Computed values

r2SCAN meta-GGA run on orthorhombic MgSn2O5 (Cmcm, #63) finished: unit cell volume (Z = 4) = 415.4 Å³
rigid-ion Morse (force field) run on alpha-aluminium oxide finished: unit cell volume (hexagonal axes, 30 atoms) = 250.1 Å³, volume per atom = 8.337 Å³
PBE+U run on monoclinic Y2AuNiO6 (P21/c, #14) finished: unit cell volume = 242.8 Å³, number of atoms in the cell = 20
optB88-vdW run on monoclinic Li2Al2SeS3 (C2, #5) finished: unit cell volume (16 atoms) = 330.5 Å³, volume per atom = 20.66 Å³
DFT (PBE) run on Fe2P-type zirconium oxide finished: unit cell volume (9 atoms) = 91.44 Å³, volume per atom = 10.16 Å³
r2SCAN meta-GGA run on monoclinic trilithium hexafluoroaluminate (Li3AlF6) (P21/c, #14) finished: unit cell volume (20 atoms) = 181.6 Å³
MACE-MPA-0 (machine-learned potential) run on Au3Ga (Immm) (remark: doubtful: it relaxed to a cell whose proportions differ from the given one's by over 8%) finished: unit cell volume (8 atoms) = 142.0 Å³, volume per atom = 17.75 Å³
r²SCANh run on zinc metagermanate ilmenite finished: unit cell volume (hexagonal axes, 30 atoms) = 293.1 Å³
r²SCAN+rVV10 run on orthorhombic RbV2Se4 (Pnnm, #58) finished: unit cell volume = 350.3 Å³, number of atoms in the cell = 14, volume per atom = 25.02 Å³
r²SCAN+U+rVV10 run on Cs2KMn2Br7 (I4/mmm) finished: unit cell volume (24 atoms) = 796.8 Å³
SevenNet-l3i5 (machine-learned potential) run on hexagonal Cs2Zn3N2Se (P6/mmm, #191) finished: unit cell volume (Z = 1) = 223.1 Å³
r2SCAN meta-GGA run on ScHfCo2 (P4/mmm) finished: unit cell volume = 62.84 Å³, number of formula units Z = 1, volume per atom = 15.71 Å³